Computed values

With PET-OMAD-S+D3(BJ) (machine-learned potential), we obtain for K2HSeI (P21/m, #11) a cell volume of 289.9 Å³ and a number of atoms in the cell of 10.
With GGA-PBEsol, we obtain for Cd2SnSiAsSb3 (P1, #1) a cell volume of 242.5 Å³ and a number of atoms in the cell of 8.
Calculations on Ca3Ag4Zn4 (C2/m, #12) with r²SCAN yield a cell volume of 475.2 Å³, a number of atoms in the cell of 22 and a volume per atom of 21.60 Å³.
Calculations on CoNi5 (Cmmm, #65) with PET-OMat-S (machine-learned potential) yield a cell volume (12 atoms) of 129.3 Å³.
With r2SCAN+rVV10, we obtain for Au2HgIn (Pmmn, #59) a cell volume (8 atoms) of 176.0 Å³ and a volume per atom of 22.00 Å³.
Calculations on AlAsO4 (P3221) with r²SCAN yield a cell volume of 247.9 Å³ and a number of atoms in the cell of 18.
With r²SCAN, we obtain for Pt2Au2ZrO5 (Pm) a cell volume (Z = 8) of 1046 Å³.
Calculations on ZnTe (P63/mmc) with PET-OMat-S (machine-learned potential) yield a cell volume of 96.81 Å³ and a number of atoms in the cell of 4.
Calculations on Zn4S3Se (Pmm2) with DFT-LDA yield a cell volume of 153.6 Å³ and a number of atoms in the cell of 8.
With GGA-PBEsol, we obtain for Cu4InGaAl2S8 (Amm2) a cell volume of 599.9 Å³, a number of formula units Z of 2 and a volume per atom of 18.75 Å³.
With GGA-PBEsol, we obtain for InGaNSb (R3m, #160) a cell volume (hexagonal axes) of 476.9 Å³, a number of formula units Z of 6 and a volume per atom of 19.87 Å³.
Calculations on Sc4Au2ZnAl (R-3m) with GGA-PBEsol yield a cell volume (hexagonal axes) of 450.5 Å³, a number of formula units Z of 3 and a volume per atom of 18.77 Å³.
Calculations on NaLiTa2O6 (R3, #146) with PET-OMAD-S (machine-learned potential) yield a cell volume (hexagonal axes) of 339.8 Å³, a number of formula units Z of 3 and a volume per atom of 11.33 Å³.
Calculations on Ga4SnO8 (C2/m, #12) with HSE yield a cell volume of 300.6 Å³, a number of atoms in the cell of 26 and a volume per atom of 11.56 Å³.
Calculations on SrNiAuZn2 (Cmcm, #63) with MACE-MPA-0 (machine-learned potential) yield a cell volume (Z = 4) of 401.9 Å³.
With PET-OMat-S (machine-learned potential), we obtain for NaAgB2S4 (I422, #97) a cell volume of 264.4 Å³ and a number of formula units Z of 2.
With GGA-PBEsol, we obtain for TiCo4Ge3 (I4/mmm) a cell volume (16 atoms) of 190.5 Å³.
Calculations on Cd2TaPd9 (P4/mmm, #123) with MACE-MPA-0 (machine-learned potential) yield a cell volume of 194.6 Å³, a number of formula units Z of 1 and a volume per atom of 16.22 Å³.
With HSE, we obtain for Ni5Al7 (Amm2, #38) a cell volume of 309.9 Å³, a number of formula units Z of 2 and a volume per atom of 12.91 Å³.
Calculations on V3Ge (P4/mmm, #123) with r²SCAN yield a cell volume (4 atoms) of 53.27 Å³.
With GGA-PBEsol, we obtain for 2H-BaNiO3 (P63/mmc, #194) a cell volume of 129.1 Å³ and a number of atoms in the cell of 10.
Calculations on HgZn3S2Te2 (P3m1) with HSEsol yield a cell volume (8 atoms) of 198.7 Å³.
With GGA-PBE, we obtain for TaSiC2 (P3m1, #156) a cell volume (12 atoms) of 149.3 Å³.
Calculations on Co3Ru2Cu2 (C2/m, #12) with r²SCAN (remark: doubtful) yield a cell volume of 168.3 Å³ and a number of atoms in the cell of 14.
With r²SCAN, we obtain for NiMo (Pm-3m, #221) a cell volume of 26.24 Å³, a number of atoms in the cell of 2 and a volume per atom of 13.12 Å³.
Calculations on Mo3Ru4Co (Cmm2, #35) with MACE-MPA-0 (machine-learned potential) yield a cell volume (Z = 2) of 227.6 Å³.
Calculations on MnV2S4 (C2/m, #12) with r²SCAN yield a cell volume of 242.6 Å³, a number of atoms in the cell of 14 and a volume per atom of 17.33 Å³.
Calculations on NaCrSe2 (P-3m1, #164) with WC yield a cell volume of 81.48 Å³, a number of atoms in the cell of 4 and a volume per atom of 20.37 Å³.
Calculations on Na3Hg (Fm-3m, #225) with DFT-LDA yield a cell volume (16 atoms) of 368.3 Å³ and a volume per atom of 23.02 Å³.
With vdW-DF-cx, we obtain for Hg4CdS3Se2 (I4mm) a cell volume of 423.5 Å³ and a number of formula units Z of 2.
With r²SCAN, we obtain for RaTcO3 (Pm-3m) a cell volume of 68.00 Å³ and a number of atoms in the cell of 5.
With r2SCAN+rVV10, we obtain for Cs2Tb6N2Te7 (C2/m) a cell volume (Z = 2) of 1110 Å³.